DFT (r2SCAN) run on Zr2VPt (P4/mmm) finished: closest Zr–Pt contact distance = 2.89 Å, closest Zr–V contact distance = 2.89 Å
DFT (r2SCAN) run on Ru4Al13 (C2/m, no. 12) finished: closest Ru–Al contact distance = 2.43 Å, shortest Al–Al distance = 2.55 Å
DFT (r2SCAN) run on RhSbP (P2_1/c, no. 14) finished: closest Rh–P contact distance = 2.34 Å, closest Sb–P contact distance = 2.56 Å
DFT (r2SCAN) run on sodium beryllate (P2_1/c, no. 14) finished: closest Be–O contact distance = 1.52 Å, closest Na–O contact distance = 2.23 Å